Simulation summary

Formula & Symmetry & Method & Coefficient of the T-linear term in the electronic heat capacity [mJ/(mol K²)] \\
\hline
yttrium nickel silicide YNiSi & I4$_1$md, #109 & PBEsol+DMFT & 5.076 \\
rhombohedral Ni$_3$C & - & PBEsol+DMFT & 8.272 \\